crystal; symmetry; theory; remark; result
CuPt-type InGaP2; -; r²SCAN+rVV10; -; M_tot 0.00 μB per formula unit
rhombohedral Sb2 Sn1 Te4; R-3m; optB86b-vdW; -; net magnetic moment 0.00 μB per formula unit
2H-niobium diselenide; P6_3/mmc; rev-vdW-DF2; -; total spin moment 0.00 μB per formula unit
Na2FeSnSe4; I-4; PBEsol; not the ground state; total spin moment 0.00 μB per formula unit
tetragonal Fe1 Mn1 Ni6; I4/mmm; r²SCAN; -; net magnetisation per formula unit 10.9 μB
CuZnAl2GeAs3S2; C222; r²SCAN; -; net moment 0.00 μB/formula unit
hexagonal Ga2 La6 Pd1; P-62m; r²SCAN; -; total magnetic moment 0.00 μB per formula unit
orthorhombic Ag1 C1 Cs1 O3; Ibca; r²SCAN; -; magnetic moment 0.00 μB/formula unit
monoclinic Ba2 Be1 Li2 O14 Si5; Cc; r²SCAN; -; total spin moment per formula unit 0.00 μB
cubic Cd1 Ce1 Cu4; F-43m; r²SCAN; -; total spin moment per formula unit 0.00 μB
trigonal Cr2 Mo1 N3; P-3m1; PBE; another spin order may be lower; total magnetic moment 5.30 μB/formula unit
hexagonal Au2 Co2 Cu1 Sb1; P-6m2; AM05; another spin order may be lower; net magnetisation per formula unit 1.82 μB
orthorhombic Mo2 O11 V2; Pmmn; r²SCAN; -; net moment per formula unit 0.00 μB
chalcopyrite manganese germanium diarsenide; -; B3LYP; in its own antiferromagnetic order; total spin moment 0.00 μB per formula unit
SrLa; P-3; r²SCAN; -; net moment 0.0 μB/formula unit
Co4FePtNi12; P-1; r²SCAN; another spin order may be lower; magnetic moment 19.47 μB/formula unit
tetragonal B2 Fe2 Y1; I4/mmm; vdW-DF-cx; -; M_tot 1.13 μB per formula unit
AlB2-type vanadium diboride; -; LDA; -; net magnetic moment 0.00 μB/formula unit
tetragonal Fe2 Ni1 Pt1; I4/mmm; r²SCAN; the magnetic order is undecided; total spin moment 7.05 μB per formula unit
Li2PbCrO4; I-42m; r²SCAN; another spin order may be lower; magnetic moment per formula unit 2.0 μB
tetragonal Ga3 Ge1 Re2; P4mm; PBE; -; net magnetisation per formula unit 0.00 μB
orthorhombic cesium auride; Cmcm; PBE; -; magnetic moment 0.00 μB/formula unit
triclinic Co1 O48 W7 Y16; P1; r²SCAN0; the magnetic order is undecided; magnetic moment 3.00 μB per formula unit
Zr2BCl2; P-3m1; r²SCAN+D4; -; total spin moment 0.00 μB/formula unit
orthorhombic N4 Na1 Nb2 Ta1; Pmma; r²SCAN; -; magnetic moment 0.00 μB/formula unit
orthorhombic La1 Li1 S2; Cmmm; HSE06; -; net moment 0.00 μB/formula unit
rhombohedral Ba2 Hf1 O6 Pu1; R-3; r²SCAN+U; -; magnetic moment 4.0 μB/formula unit
tetragonal Cu2 Fe1 In4; I4/mmm; LDA; "not the ground state; doubtful: the run may have ended in a false, metastable or unconverged electronic or spin state"; magnetic moment per formula unit 0.00 μB
In7HfV7O28(CO4); Cm; r²SCANh; -; M_tot 0.00 μB per formula unit
Sc2Ti3CH2; R-3m; PBEsol; -; magnetic moment 0.00 μB per formula unit
Ba2MnPaS5; Cmc21; r²SCAN+rVV10; -; total spin moment 0.00 μB per formula unit
rhombohedral Be2 F8 Tl1 W1; R-3; r²SCAN+U; -; magnetic moment 3.0 μB/formula unit